DFT results

Formula; Symmetry; Case; Functional; Formation energy with the Fermi level at midgap [eV]
α-magnesium pyrovanadate; No. 14; magnesium vacancy, 4e site at (0.31, 0.11, 0.18), most favorable growth conditions for the defect; r2SCAN with HSE06 band edges; 2.66